First-principles data

Compound, Theory, Linear strain along a (%) per 1% increase in volume, Relative change in lattice constant b (%) for a volume expansion of 1%, Percentage lattice strain Δc/c at 1% volume dilatation
perovskite FeYO3, r2SCAN+U, 0.26, 0.40, 0.34